Simulation summary

formula & symmetry & method & magnetic moment [μB/formula unit] \\
\hline
rhombohedral CdNi$_{4}$Zr & R-3m, rhombohedral & r2SCAN meta-GGA & 0.00 \\